Calculated properties

We ran DFT-PBEsol on Zr4Ta4AgAu3 in I4mm and found that its volume of the conventional unit cell (Z = 2) is 447.5 Å³.
When GeSiO4 in C2221 is calculated with MACE-MPA-0 (machine-learned potential), the volume of the conventional unit cell is 376.1 Å³, the number of formula units Z is 4 and the volume per atom is 15.67 Å³.
We ran PET-OMat-S (machine-learned potential) on SnSc6Mg in P-6m2 and found that its volume of the conventional unit cell (Z = 1) is 187.5 Å³.
When InAuSe2 in P3m1 is calculated with DFT-PBE, the volume of the conventional unit cell is 119.9 Å³ and the number of formula units Z is 1.
We ran DFT-HSE06 on InB4As2P3 in R3m and found that its volume of the conventional unit cell (hexagonal axes, 30 atoms) is 443.2 Å³.
We ran r²SCAN+rVV10 on Pb4Pd5 in P-3m1 and found that its volume of the conventional unit cell (Z = 1) is 186.8 Å³ and its volume per atom is 20.75 Å³.
We ran DFT-r2SCAN on Hf2Ca3Ge in Pmmn and found that its volume of the conventional unit cell (48 atoms) is 1460 Å³.
We ran r²SCAN+rVV10 on CaGeSe2 in Pnma and found that its volume of the conventional unit cell (16 atoms) is 425.3 Å³.
We ran DFT-r2SCAN on Zr2CaSrO6 in Pmc21 and found that its volume of the conventional unit cell is 268.0 Å³, its number of formula units Z is 2 and its volume per atom is 13.40 Å³.
We ran DFT-HSE06 on Sr2Au3Sn in R-3m and found that its volume of the conventional unit cell (hexagonal axes) is 438.7 Å³ and its number of atoms in the cell is 18.
We ran MACE-MPA-0 (machine-learned potential) on TaHfV2N4 in Pmm2 and found that its volume of the conventional unit cell (8 atoms) is 81.82 Å³.
When α-Ti in P63/mmc is calculated with DFT-PBE, the volume of the conventional unit cell is 34.66 Å³ and the number of atoms in the cell is 2.
We ran r²SCAN+rVV10 on SnBeAg2S4 in I-4 and found that its volume of the conventional unit cell is 334.6 Å³ and its number of atoms in the cell is 16.
We ran PET-MAD-S 1.6 (machine-learned potential) on NbVC in I-4m2 and found that its volume of the conventional unit cell (Z = 4) is 153.8 Å³.
When PbLa3O2 in Fmmm is calculated with DFT-r2SCAN, the volume of the conventional unit cell is 574.6 Å³, the number of atoms in the cell is 24 and the volume per atom is 23.94 Å³.
When Sr3Mn2O8 in R-3m is calculated with DFT-r2SCAN, the volume of the conventional unit cell (hexagonal axes) is 534.3 Å³ and the number of atoms in the cell is 39.
We ran DFT-PBEsol on In2Cu in Immm and found that its volume of the conventional unit cell (Z = 2) is 119.5 Å³ and its volume per atom is 19.92 Å³.
When Ti2Mg3 in R-3m is calculated with DFT-PBEsol, the volume of the conventional unit cell (hexagonal axes, Z = 3) is 295.1 Å³.
When paramontroseite VO2 is calculated with DFT-r2SCAN, the volume of the conventional unit cell is 126.6 Å³, the number of atoms in the cell is 12 and the volume per atom is 10.55 Å³.
When La2PbO4 in Fd-3m is calculated with DFT-HSE06, the volume of the conventional unit cell (56 atoms) is 1099 Å³.
We ran DFT-r2SCAN on ordered CaPdSn1.5Ge0.5 in Cm and found that its volume of the conventional unit cell is 356.3 Å³ and its number of atoms in the cell is 16.
We ran LAK on ordered Ba0.5Sr0.5Zr0.5Hf0.5O3 in F-43m and found that its volume of the conventional unit cell is 587.0 Å³, its number of atoms in the cell is 40 and its volume per atom is 14.67 Å³.
When Cs2AgIrO5 in Fmm2 is calculated with DFT-r2SCAN, the volume of the conventional unit cell (36 atoms) is 733.0 Å³.
We ran HSEsol on ZnCaSr4 in P4/mmm and found that its volume of the conventional unit cell is 262.2 Å³ and its number of formula units Z is 1.
We ran PET-OMAD-S (machine-learned potential) on CaCl2 in P42/mnm and found that its volume of the conventional unit cell (Z = 2) is 166.3 Å³.
When KAgO in P4/nmm is calculated with r²SCAN+D3(BJ)-ATM, the volume of the conventional unit cell is 100.8 Å³ and the number of formula units Z is 2.
When InCsCl3 in R-3 is calculated with r²SCAN+D3(BJ)-ATM, the volume of the conventional unit cell (hexagonal axes, Z = 6) is 984.1 Å³.
When TaSbSe5 in Pm is calculated with optB88-vdW, the volume of the conventional unit cell is 245.6 Å³ and the number of formula units Z is 1.
When Co3Mn in P-6m2 is calculated with DFT-PBEsol (remark: doubtful), the volume of the conventional unit cell (Z = 1) is 40.47 Å³ and the volume per atom is 10.12 Å³.
When ordered Hf0.25Zr0.25Ti0.5S2 in Pmm2 is calculated with DFT-PBEsol, the volume of the conventional unit cell (12 atoms) is 266.2 Å³ and the volume per atom is 22.18 Å³.
We ran DFT-r2SCAN on SrBe4O5 in Pnna and found that its volume of the conventional unit cell (Z = 4) is 365.6 Å³.
When Ag2LaSrSb2 in P-3m1 is calculated with vdW-DF-cx, the volume of the conventional unit cell (6 atoms) is 163.1 Å³ and the volume per atom is 27.19 Å³.